DFT results

Calculations on Pb2ZrTiO6 (P4mm) with r2SCAN+rVV10 yield a bulk modulus K of 123 GPa. In experiments on PbZr0.5Ti0.5O3 (alloy), the bulk modulus is 76 GPa (ceramic, sample possibly porous).
With DFT-r2SCAN, we obtain for Ta5GaP2 (I4/mcm) a bulk modulus K of 217 GPa.
With DFT-PBEsol, we obtain for YTiMoIr2 (I-4m2) a bulk modulus K of 181 GPa.
With r2SCAN+rVV10, we obtain for h-boron nitride a bulk modulus K of 145 GPa. In the lab, BN (P63/mmc) shows a bulk modulus of 36 GPa (h-BN).
With DFT-r2SCAN, we obtain for CaZn2GaSi (I4mm) a bulk modulus K of 73 GPa.
With r2SCAN+rVV10, we obtain for Rb4La3CeSe8 (R-3m) a bulk modulus K of 36 GPa.
Calculations on Sc6SbP2Se3 (C2/m) with DFT-r2SCAN yield a bulk modulus K of 85 GPa.
Calculations on Hf3Nb3Sn2 (R32) with DFT-r2SCAN yield a bulk modulus K of 136 GPa.